## MnCoNiGe [F-43m, #216]
r2SCAN meta-GGA results
theoretical density: 8.43 g/cm3
cohesive energy (E_coh): 4.41 eV per atom
N(EF): 0.246 per eV per atom

## B2NP [I-42d, #122]
DFT (PBEsol) results
theoretical band-gap energy: 2.21 eV

## TaNi4Be2 [P42/mnm]
r2SCAN meta-GGA results
theoretical density: 9.73 g/cm3
energy above the convex hull of competing phases: 186 meV per atom
cohesive energy (E_coh): 5.10 eV per atom
N(EF): 0.72 per eV per atom

## MgZrCu2 [Fm-3m, #225]
r2SCAN meta-GGA results
magnetic moment per atom: 0.00 μB per atom

## ordered Na0.75Li0.25H2OCl [C2/m, #12]
DFT (PBE) results
bulk modulus: 21 GPa

## ordered Zr0.25Ti0.75N [Cmmm, #65]
DFT (PBEsol) results
electrical resistivity at 300 K: 17.4 μΩ-cm

## ordered Mg0.5Hg0.5PS3 [R3, #146]
r2SCAN+rVV10 results
volume: 21.4 Å3/atom

## SrLaCrO4 [I4mm, #107]
r2SCAN meta-GGA results
theoretical density: 6.13 g/cm3
energy above the convex hull of competing phases: -24 meV per atom
cohesive energy (E_coh): 6.09 eV per atom

## ZrPtSi [Pnma, #62]
r2SCAN meta-GGA results
plasmonic figure of merit −ε′/ε″ at 450 nm: 0.00
spectral reflectance at 450 nm: 47 %
reflectivity difference ΔR between polarisations at λ = 450 nm: 13 points

## RbAuSe2 [P2/m]
r2SCAN+rVV10 results
theoretical density: 6.23 g/cm3
energy above the convex hull of competing phases: 16 meV per atom
cohesive energy (E_coh): 3.19 eV per atom

## MgGe(BO3)2 [P2/c, #13]
HSE06 hybrid DFT results
theoretical lowest direct bandgap: 5.59 eV

## TaWMo [I4mm, #107]
r2SCAN meta-GGA results
electrical resistivity at 300 K: 4.0 μΩ-cm

## Sr(BF4)2 [Fm-3m, #225]
r2SCAN+rVV10 results
theoretical density: 2.41 g/cm3
cohesive energy (E_coh): 5.45 eV per atom

## BaMgS2 [Cmc21, #36]
a learned potential, harmonic, on a structure that the potential relaxed and DFT didn't results
lowest Γ-point optical phonon frequency from a machine-learned potential (negative if imaginary): 64 cm^-1
highest Γ-point phonon frequency without LO-TO splitting (machine-learning potential): 412 cm^-1
lowest phonon frequency at cell-doubling wavevectors from a machine-learning potential (negative if imaginary): 20 cm^-1
MLIP minimum phonon frequency ω_min (negative if imaginary, otherwise 0): 0 cm^-1
phonon ω_max (MLIP): 452 cm^-1
mean phonon frequency ⟨ω⟩ (MLIP): 194 cm^-1

## crystal of CuGaO2 grown at anion share 0.7, copper share 1 and a temperature of 520 °C, with magnesium doping of 10^20.6 per cm³
HSE06 with PBEsol spin-orbit and vibrational shifts results
acceptor binding energy: 0.452 eV

## Tl2Cd2Te3 [Imm2, #44]
r2SCAN+rVV10 results
magnetic moment per atom: 0.00 μB per atom